Computed values

Task: estimate the PBEsol result for antiperovskite Ti3InN (biaxially strained by +2% in the (001) plane, cell otherwise fixed).
Answer: lowest zone-center optical phonon frequency (negative if imaginary) 162.7 1/cm

Q: What does HISS give for RuB2 in Pmmn (+0.5% biaxial strain in the (100) plane)?
A: The lowest zone-center optical phonon frequency (negative if imaginary) is 168.2 1/cm.

Q: What does PBEsol give for rhombohedral InGa3P3As in No. 160 ((0001) in-plane biaxial strain of -1%)?
A: The lowest zone-center optical phonon frequency (negative if imaginary) is 40.98 1/cm.

Q: What does HSE06 give for orthorhombic Ru2CuAl3 in No. 65?
A: The lowest zone-center optical phonon frequency (negative if imaginary) is 147.8 1/cm.

Q: What does PET-OMat-S (machine-learned potential) give for cubic Ca2Sn in No. 225 (at the lattice parameters of Ca2Ge)?
A: The lowest zone-center optical phonon frequency (negative if imaginary) is 175.1 1/cm.

Q: What does MACE-MPA-0 (machine-learned potential) give for orthorhombic Ta3SnC in No. 63?
A: The lowest zone-center optical phonon frequency (negative if imaginary) is 69.07 1/cm.

Q: What does MACE-MPA-0 (machine-learned potential) give for Ti2W3C2N3 in P-6m2?
A: The lowest zone-center optical phonon frequency (negative if imaginary) is 51.78 1/cm.

Q: What does PBEsol give for cubic MoNiAl2 in No. 225 (biaxially strained by +3% in the (001) plane, cell otherwise fixed)?
A: The lowest zone-center optical phonon frequency (negative if imaginary) is 152.1 1/cm, the phonon contribution to the basal-plane electrical resistivity at 300 K is 46.67 μΩ-cm, the phonon contribution to the c-axis resistivity at 300 K is 54.19 μΩ-cm, the electron-phonon mass enhancement parameter λ is 1.238 and the electronic MFP λ_e (T = 300 K) is 1.719 nm.

Task: estimate the r2SCAN result for rhombohedral Mg3Zn2Se2Te3 in No. 160.
Answer: lowest zone-center optical phonon frequency (negative if imaginary) 28.94 1/cm, mean clamped-ion dielectric constant 5.695 and static refractive index n(0) averaged over directions 2.386

Q: What does LDA give for tetragonal MgIn2SnAs4 in No. 121 ((001) in-plane biaxial strain of +1.5%)?
A: The lowest zone-center optical phonon frequency (negative if imaginary) is 55.96 1/cm.

Experimentally, LiNbO3 (R3c) has an electronic permittivity of 4.5 (single crystal, at 1060 nm, square of refractive index at 1.06 um), a refractive index of 2.3 (at 488 nm, 298 K) and a size of the birefringence of 0.09 (single crystal, at 589 nm).
Q: What does PBEsol give for ferroelectric LiNbO3 in No. 161?
A: The lowest zone-center optical phonon frequency (negative if imaginary) is 147.9 1/cm, the mean clamped-ion dielectric constant is 5.446, the static refractive index n(0) averaged over directions is 2.334 and the birefringence n_∥ − n_⊥ relative to the optic axis is -0.040.

Task: estimate the HSE06 result for tetragonal YTiPt in No. 129.
Answer: lowest zone-center optical phonon frequency (negative if imaginary) 80.69 1/cm

Q: What does r2SCAN give for Ta2Si in I4/mcm?
A: The lowest zone-center optical phonon frequency (negative if imaginary) is 110.1 1/cm.

Task: estimate the GFN1-xTB (tight binding) result for trigonal ordered WS0.75Se1.25 in No. 156 (biaxially strained by +2.4% in the (0001) plane, cell otherwise fixed) (remark: doubtful: it relaxed to a cell whose proportions differ from the given one's by over 8%).
Answer: lowest zone-center optical phonon frequency (negative if imaginary) 14.18 1/cm

Task: estimate the HSE06 result for tetragonal Ti2ZrVGe2 in No. 115 ((001) in-plane biaxial strain of -1%).
Answer: lowest zone-center optical phonon frequency (negative if imaginary) 118.2 1/cm

Q: What does LDA give for orthorhombic K2CuI in No. 63?
A: The lowest zone-center optical phonon frequency (negative if imaginary) is 13.75 1/cm.

Task: estimate the PBEsol result for tetragonal Li3SbTe4 in No. 121.
Answer: lowest zone-center optical phonon frequency (negative if imaginary) 13.57 1/cm

Q: What does HISS give for monoclinic NaLi3B2F10 in No. 12 ((001) in-plane biaxial strain of +1%)?
A: The lowest zone-center optical phonon frequency (negative if imaginary) is -70.52 1/cm.

Q: What does PET-OMat-S (machine-learned potential) give for tetragonal CaIrSn in No. 129 (biaxially strained by +3% in the (001) plane, cell otherwise fixed)?
A: The lowest zone-center optical phonon frequency (negative if imaginary) is 69.84 1/cm.

Task: estimate the LDA result for Sn2TiS3Se3 in P3m1.
Answer: lowest zone-center optical phonon frequency (negative if imaginary) 22.61 1/cm

Q: What does PET-MAD-S 1.6 (machine-learned potential) give for cubic Fr2CsAgF6 in No. 225?
A: The lowest zone-center optical phonon frequency (negative if imaginary) is -77.01 1/cm.

Q: What does SevenNet-l3i5 (machine-learned potential) give for rhombohedral Pt2Cu3 in No. 166 ((0001) in-plane biaxial strain of -1.2%)?
A: The lowest zone-center optical phonon frequency (negative if imaginary) is 45.05 1/cm.

Q: What does HSE06 give for trigonal In2GeSTe2 in No. 156?
A: The lowest zone-center optical phonon frequency (negative if imaginary) is 40.88 1/cm.

Task: estimate the PBEsol result for tetragonal ZnNi4AlP in No. 123.
Answer: lowest zone-center optical phonon frequency (negative if imaginary) 141.0 1/cm, phonon contribution to the basal-plane electrical resistivity at 300 K 21.81 μΩ-cm, phonon contribution to the c-axis resistivity at 300 K 11.77 μΩ-cm, electron-phonon mass enhancement parameter λ 0.400 and electronic MFP λ_e (T = 300 K) 7.276 nm

Q: What does rVV10+SOC give for tetragonal PbCdSe2 in No. 115?
A: The lowest zone-center optical phonon frequency (negative if imaginary) is -27.30 1/cm.

Task: estimate the MACE-MPA-0 (machine-learned potential) result for tetragonal SrNi2Si2 in No. 139 ((001) in-plane biaxial strain of -2.4%).
Answer: lowest zone-center optical phonon frequency (negative if imaginary) 112.1 1/cm

Task: estimate the HSE06 result for orthorhombic MgHg2Be2S5 in No. 44.
Answer: lowest zone-center optical phonon frequency (negative if imaginary) 11.35 1/cm

In the lab, unstrained Mg2SiO4 (olivine) shows a refractive index of 1.651 (at 589 nm, mean index).
Q: What does PBEsol give for orthorhombic Mg2SiO4 in No. 36 ((001) in-plane biaxial strain of +1.2%)?
A: The lowest zone-center optical phonon frequency (negative if imaginary) is 93.72 1/cm, the mean clamped-ion dielectric constant is 3.346 and the static refractive index n(0) averaged over directions is 1.829.

Task: estimate the HSE06 result for ScZrRh2 in P4/mmm.
Answer: lowest zone-center optical phonon frequency (negative if imaginary) 94.66 1/cm

Q: What does r2SCAN give for orthorhombic Hf2ZrTiO8 in No. 35 ((001) in-plane biaxial strain of -2.4%)?
A: The lowest zone-center optical phonon frequency (negative if imaginary) is 64.22 1/cm, the mean clamped-ion dielectric constant is 5.066 and the static refractive index n(0) averaged over directions is 2.251.

Task: estimate the B3LYP result for Ta4Rh4Ga2BiSb in I-4.
Answer: lowest zone-center optical phonon frequency (negative if imaginary) 89.19 1/cm

Q: What does LDA give for L10 VPt ((100) in-plane biaxial strain of +3%)?
A: The lowest zone-center optical phonon frequency (negative if imaginary) is 146.7 1/cm.